First-principles data

Within r2SCAN, PtPdBaGe₂ (I-4m2) is found to have a permittivity at 633 nm (ε1) of -8.4 and a permittivity at 633 nm (ε2) of 18.
Within r2SCAN+rVV10, Pa₂O₂Se₂S (R-3m) is found to have an electrons per atom (filled shells, Pa 6d) of 2.0, a band centre from the valence band top (filled shells, Pa 6d) of -4.08 eV, an electrons per atom (filled shells, Pa 5f) of 1.6, a band centre from the valence band top (filled shells, Pa 5f) of -2.38 eV, an electrons per atom (filled shells, O 2p) of 4.5 and a band centre from the valence band top (filled shells, O 2p) of -4.77 eV.
Within r2SCAN, Reuss's bound at 300 K, Ga₂La₂Si₃ (C2/m) is found to have a Reuss bulk modulus at 300 K by r2SCAN of 68.5 GPa.
Pb(111) deposited on Al₂O₃(100) (β-gallia type) was studied in r2SCAN+rVV10 with HSE06 band edges, where its electron barrier equals 2.47 eV.
SnCaI₄ (C2/m) was studied in r2SCAN, where its computed smallest direct gap equals 2.572 eV.
Within r2SCAN+rVV10, Ce4B4At5 (C2/m) is found to have an electrons per atom (filled shells, Ce 5d) of 2.0, a band centre from the valence band top (filled shells, Ce 5d) of -3.21 eV, an electrons per atom (filled shells, Ce 4f) of 1.2, a band centre from the valence band top (filled shells, Ce 4f) of -0.58 eV, an electrons per atom (filled shells, B 2p) of 2.4 and a band centre from the valence band top (filled shells, B 2p) of -3.71 eV.
InB₂AsSb₂ (P3m1) was studied in BEEF-vdW (remark: without LO-TO splitting), where its highest zone-center phonon frequency equals 583 cm⁻¹.
Within HSEsol, Sn₃In₃Cu₄Sb₂ (Cm) is found to have a computed band gap of 0.00 eV.
Cu₁₅Mg₂Y₂ (R-3m) was studied in r2SCAN, where its states at the Fermi level equals 0.52 per eV per atom.
Within r2SCAN+U, the (110) surface of SnMoF5 (C2/c) (ending in Sn over 2 F, from the bulk band edges) is found to have a surface ionization energy of 5.73 eV.
Within r2SCAN+rVV10, Y₄GeBiTe₂ (P2/m) is found to have an absorption of a small sphere in water (400 to 700 nm) of 13 μm²/μm³ and an absorption of a small sphere in water (700 to 1350 nm) of 4.0 μm²/μm³.
Within r2SCAN, NbCeBa₂N₄ (P4/nmm) is found to have a shear modulus of 38 GPa and a Young's modulus of 100 GPa.
Within r2SCAN+rVV10, Zr₃CaSr₂O₉ (P4/mmm) is found to have an electrons' distance to the next band at their edge of 0.00 eV, a holes' least distance to the next band, among the states near their edge of 0.00 eV, a hole mass in the lightest direction of 1.92 mₑ, a hole mass in the heaviest direction of 2.18 mₑ, a distance from the holes' edge to the other spin's of 0.00 eV and a holes' distance to the next band at their edge of 0.00 eV.
Within PET-OMAD-S (machine-learned potential), BiBa₂Cl (R-3m) is found to have a shear modulus (Hill average) of 9.44 GPa, a Young's modulus (Hill average) of 24.06 GPa, an elastic constant C11 of 38.49 GPa, an elastic constant C12 of 17.11 GPa, an elastic constant C13 of 13.88 GPa and an elastic constant C33 of 15.38 GPa.
Within r2SCAN+rVV10, Bi₅MgLa₃ (P6₃/mcm) (remark: without LO-TO splitting) is found to have a highest zone-center phonon frequency of 233 cm⁻¹.
Within PBEsol, RuC (ruthenium carbide) (F-43m) is found to have a formation energy of 0.45 eV per atom.